Computed values

formula; space group; system; theory; result
BAs (boron arsenide); P63mc; carriers: holes; PBEsol, with HSE06's band energies; "acoustic phonons' share of the holes' resistance, to the nearest 5% 40 %; holes' density-of-states mass on HSE06's bands 0.37 mₑ"
Cu2GaAlO4; P-3m1; -; PBEsol, with HSE06's band energies; "acoustic phonons' share of the holes' resistance, to the nearest 5% 20 %; momentum relaxation time of holes 17 fs; hole mobility along c, where the crystal is tetragonal, trigonal or hexagonal 5 cm²/(V s); hole mobility from full matrix elements, along the best axis 16 cm²/(V s); size of the Seebeck coefficient with 10¹⁸ holes per cm³, by that model 770 μV/K; holes' density-of-states mass on HSE06's bands 16.59 mₑ"
ilmenite NaSbO3; R-3; -; PBEsol, with HSE06's band energies; "acoustic phonons' share of the holes' resistance, to the nearest 5% 5 %; momentum relaxation time of holes 2 fs; hole mobility along c, where the crystal is tetragonal, trigonal or hexagonal 0.0 cm²/(V s); hole mobility from full matrix elements, along the best axis 0.0 cm²/(V s); size of the Seebeck coefficient with 10¹⁸ holes per cm³, by that model 830 μV/K; holes' density-of-states mass on HSE06's bands 23.89 mₑ"